Crystal; Symmetry; Functional; Remark; Result
Zn2SeTe; Cm; Stillinger-Weber (force field); -; "cell volume 205.1 Å³; number of atoms in the cell 8"
CoNi5Ga3GeAs2; Pmn2_1; DFT-r2SCAN; -; "volume of the conventional unit cell 317.8 Å³; number of atoms in the cell 24"
Zr3SiO8; P-4m2; SevenNet-0+D3(BJ) (machine-learned potential); -; "volume of the conventional unit cell 129.3 Å³; number of atoms in the cell 12"
AgHg2AlTe4; I-42m; DFT-HSE06; -; "volume of the conventional unit cell (16 atoms) 528.2 Å³; volume per atom 33.01 Å³"
MnNi; Amm2; PET-OMat-S (machine-learned potential); -; unit cell volume (Z = 2) 43.08 Å³
BiTeCl; P63mc; rev-vdW-DF2; -; cell volume V (Z = 2) 198.0 Å³
LaSbO4 (lanthanum orthoantimonate); I4_1/a; DFT-r2SCAN; -; "cell volume (24 atoms) 345.0 Å³; volume per atom 14.37 Å³"
Mn2HfWO8; Cmmm; DFT-PBEsol; not the ground state; "unit cell volume (Z = 2) 270.4 Å³; volume per atom 11.26 Å³"
ScCuSe2; P3m1; r²SCAN+D3(BJ)-ATM; -; "unit-cell volume (Z = 1) 82.48 Å³; volume per atom 20.62 Å³"
ordered Cs0.5Rb0.5Cl4; Pc; PET-OMat-S (machine-learned potential); -; "unit cell volume 704.6 Å³; number of atoms in the cell 20"
K5PS; P4/mmm; PBEsol+D3(BJ); -; unit cell volume (7 atoms) 204.0 Å³
NbPdSi; Pnma; PET-OMAD-S (machine-learned potential); -; "unit cell volume 177.4 Å³; number of atoms in the cell 12"